DFT results

When AlAsO4 (I-4, tetragonal) is calculated with r²SCAN, the maximum phonon frequency is 1036 cm⁻¹, the ωLO,max at Γ is 1036 cm⁻¹, the average phonon wavenumber is 467 cm⁻¹, the TD derived from the average phonon frequency is 895 K, the max. phononic bandgap width is 263 cm⁻¹ and the zero-point vibrational energy (ZPVE) is 86.8 meV per atom.
We ran r2SCAN+rVV10 on a film of orthorhombic BaZnOS (010) on cubic Ge (100) and found that its shortest interatomic distance across the interface is 2.55 Å.
When the (101) surface plane of Fe2Pt3Ni (P4/mmm, tetragonal) (d_slab = 10.4 Å) is calculated with GGA-PBEsol, the average DOS within approximately ±0.2 eV of the Fermi level is 1.076 states/eV per atom, the spin polarisation near the Fermi level is -49.01 % and the maximum atom-resolved spin moment is 3.066 Bohr magnetons.
When LiCu3 (Pm-3m, cubic) (same cell size and shape as AuCu3) is calculated with GGA-PBEsol, the average DOS within approximately ±0.2 eV of the Fermi level is 0.339 states/eV per atom, the Voigt–Reuss–Hill shear modulus is 28.20 GPa, the E_VRH is 72.96 GPa, the c11 is 78.17 GPa, the c12 is 49.34 GPa and the c44 is 44.09 GPa.
When SnGe (P-3m1) (at 2 GPa) is calculated with r²SCAN, the average DOS within approximately ±0.2 eV of the Fermi level is 0.191 states/eV per atom, the average vF is 4.641 10⁵ m/s, the polarization-averaged intraband plasma energy is 2.301 eV, the intraband plasma frequency ωp (E ∥ ab) is 2.573 eV, the free-carrier plasma energy in the c direction is 1.627 eV and the direction-averaged ρλ is 52.16 10⁻¹⁶ Ω m².
When YPt2Cu (I4/mmm, tetragonal) is calculated with M06-SX, the average DOS within approximately ±0.2 eV of the Fermi level is 0.227 states/eV per atom and the average vF is 9.246 10⁵ m/s.
When Zr3Ti6CN2 (C2/m, monoclinic) (under biaxial strain of +2.4% in the (001) plane) is calculated with HSE06, the computed Eg is 0.00 eV.
We ran r²SCAN on LaZnGaAl2 (I-4m2, tetragonal) and found that its computed Eg is 0.00 eV.
When In2ZrCl6 (P-31m, trigonal) is calculated with LDA (VWN), the computed Eg is 2.18 eV.
When ZrNi5B2 (Immm) is calculated with r²SCAN, the atomic volume is 10.4 Å^3/atom.
When HfNbB4 (P6/mmm, hexagonal) is calculated with r²SCAN, the heat of formation is -0.91 eV/atom.
When Ge on Si's site next to S on Si's site in diamond cubic Si (Fd-3m) is calculated with HSE06, the binding energy Eb (energy released on pairing) for Fermi energy at the valence band edge is 0.10 eV, the binding energy Eb (energy released on pairing) for Fermi energy at mid-gap is 0.13 eV, the binding energy Eb (energy released on pairing) for Fermi energy at the conduction band edge is 0.07 eV and the binding energy Eb (energy released on pairing) for neutral pair from neutral constituents is 0.07 eV.
When AgBiSb2Te4 (Pmmm) is calculated with MACE-MPA-0 (machine-learned potential), the atomic volume is 31.1 Å^3/atom.
We ran r²SCAN on Mn3Co4Ga5 (P2/m, monoclinic) and found that its largest atomic magnetic moment is 3.37 Bohr magnetons, its saturation magnetization is 1.14 T, its magnitude of the spin polarisation of the Fermi-level density of states is 14 % and its min(E_non-FM) − EFM is 8 meV per magnetic atom.
We ran r2SCAN+SOC on RaMoO4 (I41/a, tetragonal) and found that its spin splitting ΔEVB is 0.00 meV, its linear-in-k valence-band spin-splitting parameter is 0.00 eV Å, its conduction band spin-splitting energy is 0.00 meV and its CB spin-splitting coefficient α is 0.00 eV Å.
When SrHfS3 (P21/m, monoclinic) is calculated with r²SCAN, the n-type DOS effective mass is 1.6 m₀, the effective density of states at the conduction band edge at 300 K is 4.9e+19 per cm³, the spacing of the two lowest CBs is 0.44 eV, the hole effective mass is 1.2 m₀, the density-of-states mass md* for holes is 1.9 m₀ and the valence-band effective DOS at 300 K is 6.5e+19 per cm³.
When ZrNb2Mo2 (Cmcm, orthorhombic) is calculated with r²SCAN, the absorption cross section per unit volume of a small sphere in water from 400 to 700 nm is 12 μm²/μm³ and the absorption cross section per unit volume of a small sphere in water from 700 to 1350 nm is 4.2 μm²/μm³.
We ran r2SCAN+rVV10 on Ba2Cd (I4/mmm) and found that its energy width ΔE of the hyperbolic window is 0.00 eV and its mean interband ε″ (800–2500 nm) is 23.
When SrRh2Si (P63/mmc, hexagonal) is calculated with r²SCAN, the resistivity–mean free path product along the worst axis is 32.9 ×10⁻¹⁶ Ω m².
We ran r2SCAN+U on SrMn2O6 (P-31m, trigonal) and found that its net magnetization is 0.44 μ_B/atom.
When MoNi2Pt (Pnma, orthorhombic) is calculated with r²SCAN, the L* is 85, the CIELAB a* (+ red, − green) is 0.00, the CIELAB yellow-blue coordinate b* is 0.00 and the chroma (C*ab) is 0.00.
We ran rVV10 on SnTe3 (Cmcm, orthorhombic) (remark: doubtful: it relaxed to a cell whose proportions differ from the given one's by over 8%) and found that its average DOS within approximately ±0.2 eV of the Fermi level is 0.522 states/eV per atom and its structural energy difference relative to the P4/nmm form is 21.51 meV per atom.
We ran r2SCAN-L on VTaP2 (P-3m1) (on the lattice of VWP2) and found that its average DOS within approximately ±0.2 eV of the Fermi level is 0.515 states/eV per atom.
We ran r²SCAN on Sc2AuGa2 (P4/mbm, tetragonal) and found that its resistivity–mean free path product along the worst axis is 23.6 ×10⁻¹⁶ Ω m².
We ran r²SCAN on Li2PaF7 (C2/c, monoclinic) and found that its energy above the convex hull is 10 meV per atom, its atomisation energy per atom is 5.26 eV/atom, its density is 5.32 g cm⁻³ and its ΔHf (incl. SOC) is -3.708 eV/atom.
We ran r²SCAN on Zn3BeO4 (I-42m) and found that its u_rms,∥c(Zn, 298 K) is 0.083 Å, its root-mean-square displacement of zinc perpendicular to the c axis at 298 K is 0.079 Å, its u_rms,∥c(Be, 298 K) is 0.079 Å, its root-mean-square displacement of beryllium perpendicular to the c axis at 298 K is 0.077 Å, its u_rms,∥c(O, 298 K) is 0.079 Å and its root-mean-square displacement of oxygen perpendicular to the c axis at 298 K is 0.075 Å.
When Pr3MoO7 (P212121, orthorhombic) is calculated with r2SCAN+U, the spacing between the uppermost valence band and the next one of like spin is 0.00 eV.
When a neutral Si vacancy (V_Si) in beta-K2SO4-type Ba2SiO4 (Si-rich chemical potentials) is calculated with r²SCAN, the change in net magnetisation is 0.0 Bohr magnetons.
When Ca2CePuN4 (P2/m) is calculated with r²SCAN, the electron effective mass m* is 8.10 m₀.
When ordered Zn0.5Cd0.5Se (R3m, rhombohedral) (superlattice, 2/2 stacking) is calculated with Stillinger-Weber (force field), the compression modulus is 60 GPa.
When free carriers (electrons) in KCa4(BO3)3 (Ama2, orthorhombic) is calculated with r2SCAN+SOC, the thermoelectric power at 300 K and a carrier density of 1e+18 cm⁻³ is -418 uV/K, the thermoelectric power at 300 K and a carrier density of 1e+19 cm⁻³ is -227 uV/K, the thermoelectric power at 300 K and a carrier density of 1e+20 cm⁻³ is -77 uV/K and the thermoelectric power at 300 K and a carrier density of 1e+21 cm⁻³ is -43 uV/K.
When amorphous Ge9In7Te72S12 is calculated with r2SCAN+rVV10 (remark: a learned potential made the glass; this method failed its lab check; its conductivities tend to be low), the 100 K thermal conductivity by the Allen-Feldman (AF) method is 0.124 W/m-K, the 150 K thermal conductivity by the Allen-Feldman (AF) method is 0.128 W/m-K, the 200 K thermal conductivity by the Allen-Feldman (AF) method is 0.130 W/m-K, the 250 K thermal conductivity by the Allen-Feldman (AF) method is 0.131 W/m-K, the 400 K thermal conductivity by the Allen-Feldman (AF) method is 0.131 W/m-K and the 500 K thermal conductivity by the Allen-Feldman (AF) method is 0.132 W/m-K.